Computed values

According to LDA against the same mixture relaxed again, NiZn3 (space group Pm-3m) (compare: mixture) has an energy above the competing phase assemblage in the local-density approximation of 38 meV atom⁻¹.